{"formula": "GaAlO3", "sg": "R-3, rhombohedral", "xc": "r²SCAN", "unit-cell volume (hexagonal axes, 30 atoms) [Å³]": 271.8, "volume per atom [Å³]": 9.059}
{"formula": "HfAuCuIn", "sg": "F-43m", "xc": "PET-OMAD-S (machine-learned potential)", "unit-cell volume [Å³]": 278.0, "number of formula units Z": 4}
{"formula": "TaCo2", "sg": "Cmcm, orthorhombic", "xc": "MACE-MPA-0 (machine-learned potential)", "unit-cell volume (Z = 8) [Å³]": 306.2}
{"formula": "cubic perovskite CsGeBr3", "xc": "r²SCAN", "unit-cell volume (Z = 1) [Å³]": 171.5, "volume per atom [Å³]": 34.30}
{"formula": "RbMg4LuSb4", "sg": "P2/m", "xc": "GGA-PBE", "unit-cell volume (Z = 1) [Å³]": 300.7}
{"formula": "fcc Ni", "xc": "DFT-LDA", "unit-cell volume (4 atoms) [Å³]": 40.12}
{"formula": "IrAl5", "sg": "Pmmm", "xc": "HISS", "unit-cell volume (6 atoms) [Å³]": 89.35, "volume per atom [Å³]": 14.89}
{"formula": "Pt2Ge3", "sg": "Pnma, orthorhombic", "xc": "r²SCAN", "unit-cell volume [Å³]": 352.0, "number of atoms in the cell": 20}